Calculated properties

Within r2SCAN meta-GGA, trigonal SrSnTeO6 (P312, no. 149) (at 600 K) is found to have a median group velocity of heat-carrying phonons along the direction of lowest thermal conductivity of 1.6 km s⁻¹ and a median lifetime of heat-carrying phonons along the direction of lowest thermal conductivity of 6.6 ps.

Within r2SCAN meta-GGA, HP-KB3O5 (C2/c) (at 600 K) is found to have a median phonon group velocity (heat-carrying modes, κ_max direction) of 2.4 km s⁻¹ and a τ_median of heat carriers along the axis of largest κ of 0.64 ps.

monoclinic Co(SO4)2 (C2/m, no. 12) (at 300 K) was studied in r2SCAN+U+rVV10, where its median group velocity of heat-carrying phonons along the direction of lowest thermal conductivity equals 1.2 km s⁻¹ and its median lifetime of heat-carrying phonons along the direction of lowest thermal conductivity equals 4.8 ps.

Within r2SCAN+rVV10, trigonal K2SnAs2S6 (P-3, no. 147) (at 600 K) is found to have a median phonon group velocity (heat-carrying modes, κ_max direction) of 1.7 km s⁻¹ and a τ_median of heat carriers along the axis of largest κ of 2.4 ps.

monoclinic Ge2P2S6 (Pc, no. 7) (at 300 K) was studied in r2SCAN+rVV10, where its median phonon group velocity (heat-carrying modes, κ_max direction) equals 1.6 km s⁻¹ and its τ_median of heat carriers along the axis of largest κ equals 12 ps.

BaAl2Se2S2 (Cccm) (at 300 K) was studied in r2SCAN+rVV10, where its median group velocity of heat-carrying phonons along the direction of lowest thermal conductivity equals 1.6 km s⁻¹ and its median lifetime of heat-carrying phonons along the direction of lowest thermal conductivity equals 17 ps.

Within r2SCAN meta-GGA, monoclinic BiCuO3 (P2_1/c, no. 14) (at 300 K) is found to have a median phonon group velocity (heat-carrying modes, κ_max direction) of 1.4 km s⁻¹ and a τ_median of heat carriers along the axis of largest κ of 13 ps.

Within r2SCAN meta-GGA, CaMg3Si4O12 (C2) (at 600 K) is found to have a median phonon group velocity (heat-carrying modes, κ_max direction) of 2.9 km s⁻¹ and a τ_median of heat carriers along the axis of largest κ of 1.3 ps.

orthorhombic Rb2MnS2 (Ibam, no. 72) (at 300 K) was studied in r2SCAN+rVV10, where its median group velocity of heat-carrying phonons along the direction of lowest thermal conductivity equals 1.2 km s⁻¹ and its median lifetime of heat-carrying phonons along the direction of lowest thermal conductivity equals 11 ps.

trigonal BiTeI (P3m1, no. 156) (at 600 K) was studied in r2SCAN+rVV10, where its median phonon group velocity (heat-carrying modes, κ_max direction) equals 1.0 km s⁻¹ and its τ_median of heat carriers along the axis of largest κ equals 7.2 ps.

monoclinic YCo3O6 (C2/m, no. 12) (at 300 K) was studied in r2SCAN+U, where its median phonon group velocity (heat-carrying modes, κ_max direction) equals 3.4 km s⁻¹ and its τ_median of heat carriers along the axis of largest κ equals 9.3 ps.

orthorhombic SrAl2S4 (Fddd, no. 70) (at 300 K) was studied in r2SCAN meta-GGA, where its median phonon group velocity (heat-carrying modes, κ_max direction) equals 2.2 km s⁻¹ and its τ_median of heat carriers along the axis of largest κ equals 17 ps.

Within r2SCAN meta-GGA, tetragonal La2MnZnAs2O2 (P-4m2, no. 115) (at 300 K) is found to have a median group velocity of heat-carrying phonons along the direction of lowest thermal conductivity of 1.9 km s⁻¹ and a median lifetime of heat-carrying phonons along the direction of lowest thermal conductivity of 51 ps.

tetragonal V3As2O9 (P4bm, no. 100) (at 600 K) was studied in r2SCAN+U+rVV10, where its median group velocity of heat-carrying phonons along the direction of lowest thermal conductivity equals 1.8 km s⁻¹ and its median lifetime of heat-carrying phonons along the direction of lowest thermal conductivity equals 2.6 ps.

Within r2SCAN meta-GGA, tetragonal La2Zr2O5Se2 (I4/mmm, no. 139) (at 600 K) is found to have a median phonon group velocity (heat-carrying modes, κ_max direction) of 2.2 km s⁻¹ and a τ_median of heat carriers along the axis of largest κ of 5.3 ps.

Within r2SCAN meta-GGA, Cu3Nb2O8 (P-1) (at 600 K) is found to have a median phonon group velocity (heat-carrying modes, κ_max direction) of 2.2 km s⁻¹ and a τ_median of heat carriers along the axis of largest κ of 5.1 ps.

monoclinic SbTeSe (C2/m, no. 12) (at 300 K) was studied in r2SCAN+rVV10, where its median group velocity of heat-carrying phonons along the direction of lowest thermal conductivity equals 1.2 km s⁻¹ and its median lifetime of heat-carrying phonons along the direction of lowest thermal conductivity equals 14 ps.

Within r2SCAN meta-GGA, SnO(SeO3) (Ima2) (at 300 K) is found to have a median phonon group velocity (heat-carrying modes, κ_max direction) of 2.2 km s⁻¹.

Within r2SCAN meta-GGA, orthorhombic GeO2 (Ama2, no. 40) (at 300 K) is found to have a median phonon group velocity (heat-carrying modes) of 2.5 km s⁻¹.

FeV2O6 (C2/m) (at 300 K) was studied in r2SCAN+U, where its median phonon group velocity (heat-carrying modes, κ_max direction) equals 2.8 km s⁻¹ and its τ_median of heat carriers along the axis of largest κ equals 1.4 ps.

monoclinic TaS3 (P2_1/m, no. 11) (at 600 K) was studied in r2SCAN+rVV10, where its median phonon group velocity (heat-carrying modes, κ_max direction) equals 2.5 km s⁻¹ and its τ_median of heat carriers along the axis of largest κ equals 13 ps.

Within r2SCAN+rVV10, rhombohedral CuAlP2S6 (R3, no. 146) (at 300 K) is found to have a median phonon group velocity (heat-carrying modes, κ_max direction) of 3.2 km s⁻¹ and a τ_median of heat carriers along the axis of largest κ of 18 ps.

Within r2SCAN+rVV10, trigonal ordered MgTe0.2Se0.8 (P3m1, no. 156) (at 300 K) is found to have a median phonon group velocity (heat-carrying modes, κ_max direction) of 1.5 km s⁻¹ and a τ_median of heat carriers along the axis of largest κ of 25 ps.

Within r2SCAN meta-GGA, orthorhombic KCuPO4 (Cmce, no. 64) (at 300 K) is found to have a median phonon group velocity (heat-carrying modes, κ_max direction) of 2.4 km s⁻¹ and a τ_median of heat carriers along the axis of largest κ of 5.3 ps.

triclinic AgV2O6 (P-1, no. 2) (at 300 K) was studied in r2SCAN meta-GGA, where its median group velocity of heat-carrying phonons along the direction of lowest thermal conductivity equals 1.5 km s⁻¹ and its median lifetime of heat-carrying phonons along the direction of lowest thermal conductivity equals 3.6 ps.

alpha-TiNI (Pmmn, no. 59) (at 600 K) was studied in r2SCAN+rVV10, where its median group velocity of heat-carrying phonons along the direction of lowest thermal conductivity equals 1.6 km s⁻¹ and its median lifetime of heat-carrying phonons along the direction of lowest thermal conductivity equals 44 ps.

Within r2SCAN+rVV10, orthorhombic InGaSeS2 (Cmc2_1, no. 36) (at 300 K) is found to have a median group velocity of heat-carrying phonons along the direction of lowest thermal conductivity of 1.4 km s⁻¹ and a median lifetime of heat-carrying phonons along the direction of lowest thermal conductivity of 72 ps.

Within r2SCAN+rVV10, monoclinic BaCuCrTe3 (P2_1/m, no. 11) (at 600 K) is found to have a median group velocity of heat-carrying phonons along the direction of lowest thermal conductivity of 1.1 km s⁻¹ and a median lifetime of heat-carrying phonons along the direction of lowest thermal conductivity of 8.6 ps.

monoclinic NbTe2 (C2/m) (at 300 K) was studied in r2SCAN+rVV10, where its median phonon group velocity (heat-carrying modes, κ_max direction) equals 1.4 km s⁻¹ and its τ_median of heat carriers along the axis of largest κ equals 12 ps.

Within r2SCAN+rVV10, hexagonal MgTe (P6_3/m, no. 176) (at 300 K) is found to have a median phonon group velocity (heat-carrying modes, κ_max direction) of 1.2 km s⁻¹ and a τ_median of heat carriers along the axis of largest κ of 13 ps.

orthorhombic CuTaS3 (Pnma, no. 62) (at 300 K) was studied in r2SCAN meta-GGA, where its median group velocity of heat-carrying phonons along the direction of lowest thermal conductivity equals 1.6 km s⁻¹ and its median lifetime of heat-carrying phonons along the direction of lowest thermal conductivity equals 57 ps.

tetragonal ErBi2O4Br (P4/mmm, no. 123) (at 300 K) was studied in r2SCAN meta-GGA, where its median group velocity of heat-carrying phonons along the direction of lowest thermal conductivity equals 1.2 km s⁻¹ and its median lifetime of heat-carrying phonons along the direction of lowest thermal conductivity equals 38 ps.